Calculated properties

| Formula | Symmetry | System | Theory | Result |
|---|---|---|---|---|
| orthorhombic YScNi2Al | No. 44 | (101)-oriented surface, terminated by Al over Sc and, on the other side, terminated by Y over 2 Ni | DFT-r2SCAN | mean surface energy γ 1.72 J/m^2; mean tensile surface stress τ (in-plane average) 1.7 N/m |
| monoclinic ordered ZnSnSb0.5As1.5 | No. 5 | (100)-oriented surface, terminated by half a plane of SbAs over ZnSn | r2SCAN+rVV10 | mean surface energy γ 0.76 J/m^2; mean tensile surface stress τ (in-plane average) 1.1 N/m |
| rhombohedral La8IrSe4S3 | No. 166 | (0001)-oriented surface, terminated by 4 La over IrS3 and, on the other side, terminated by 4 Se over 4 La | r2SCAN+rVV10 | mean surface energy γ 1.47 J/m^2; mean tensile surface stress τ (in-plane average) -0.3 N/m |
| hexagonal SrZnSi | No. 194 | (10-11)-oriented surface, terminated by Sr over Zn and, on the other side, terminated by Zn over Si | DFT-r2SCAN | mean surface energy γ 1.03 J/m^2; mean tensile surface stress τ (in-plane average) 0.2 N/m |
| MgSb4Se7 | P-3m1 | (0001) surface, ending in Se over Sb and Se | r2SCAN+rVV10 | mean surface energy γ 0.15 J/m^2; cleavage energy per unit area 19.2 meV/Å^2; mean tensile surface stress τ (in-plane average) 0.2 N/m |
| orthorhombic Ga(NH3)F3 | No. 39 | (120)-oriented surface, terminated by half a plane of H4F2 over N | r2SCAN+rVV10 | mean surface energy γ 0.69 J/m^2; occupied surface-state energy relative to the VBM 0.78 eV; mean tensile surface stress τ (in-plane average) 0.1 N/m |
| TmMgGa | P-62m | (10-10) surface, ending in TmMgGa over Mg and, on the other side, ending in Mg over Ga | DFT-r2SCAN | mean surface energy γ 1.43 J/m^2; mean tensile surface stress τ (in-plane average) 0.7 N/m |
| perovskite-type SmRh3B | - | (110)-oriented surface, terminated by SmRhB over 2 Rh and, on the other side, terminated by 2 Rh over SmRhB | DFT-r2SCAN | mean surface energy γ 2.18 J/m^2; mean tensile surface stress τ (in-plane average) 1.4 N/m |
| orthorhombic Ni4Sn3Sb | No. 25 | (010)-oriented surface, terminated by 2 Ni over SnSb and, on the other side, terminated by 2 Sn over 2 Ni | DFT-r2SCAN | mean surface energy γ 1.77 J/m^2; mean tensile surface stress τ (in-plane average) 0.3 N/m |
| orthorhombic Ti2NbP | No. 63 | (001)-oriented surface, terminated by NbP over Ti and, on the other side, terminated by Ti over Ti | DFT-r2SCAN | mean surface energy γ 2.55 J/m^2; mean tensile surface stress τ (in-plane average) 2.0 N/m |
| cubic YbCu4Cd | No. 216 | (100)-oriented surface, terminated by Yb over 2 Cu and, on the other side, terminated by 2 Cu over Cd | DFT-r2SCAN | mean surface energy γ 1.38 J/m^2; mean tensile surface stress τ (in-plane average) 1.4 N/m |
| Mg5Rh2 | P63/mmc | (10-10) surface, ending in 2 Mg over Mg and, on the other side, ending in Mg over 2 Rh | DFT-r2SCAN | mean surface energy γ 1.12 J/m^2; mean tensile surface stress τ (in-plane average) 1.4 N/m |
| tetragonal PtCuIn4 | No. 123 | (001)-oriented surface, terminated by Cu over 2 In and, on the other side, terminated by 2 In over Pt | DFT-r2SCAN | mean surface energy γ 1.00 J/m^2; mean tensile surface stress τ (in-plane average) -0.4 N/m |
| orthorhombic ordered Hf0.5Zr1.5Ga | No. 42 | (001)-oriented surface, terminated by Hf over 2 Ga and, on the other side, terminated by 2 Zr over Zr | DFT-r2SCAN | mean surface energy γ 2.04 J/m^2; mean tensile surface stress τ (in-plane average) 1.0 N/m |
| orthorhombic Sc7GeS5 | No. 63 | (001)-oriented surface, terminated by half a plane of S over Sc, S and Sc and, on the other side, terminated by half a plane of S over Sc | DFT-r2SCAN | mean surface energy γ 1.04 J/m^2; mean tensile surface stress τ (in-plane average) 1.0 N/m |
| tetragonal Mg2Ir5GeB2 | No. 127 | (210)-oriented surface, terminated by Mg over IrGe (out of Ir3Ge) and Mg and, on the other side, terminated by Mg over 2 Ir (out of Ir3Ge) and Mg | DFT-r2SCAN | mean surface energy γ 2.12 J/m^2; mean tensile surface stress τ (in-plane average) 2.5 N/m |